Task: estimate the r2SCAN result for LiB6C (space group Amm2) (remark: signs depend on the cell's orientation).
Answer: electro-optic tensor element r42 -0.28 pm/V, electro-optic tensor element r23 -0.27 pm/V, electro-optic tensor element r33 0.19 pm/V, electro-optic tensor element r13 0.06 pm/V and electro-optic tensor element r51 0.05 pm/V

Q: What does r2SCAN give for Ag2SiS3 (space group Cmc21) (remark: signs depend on the cell's orientation)?
A: The electro-optic tensor element r51 is 3.46 pm/V, the electro-optic tensor element r13 is 2.31 pm/V, the electro-optic tensor element r42 is 1.86 pm/V, the electro-optic tensor element r23 is 1.67 pm/V and the electro-optic tensor element r33 is -1.53 pm/V.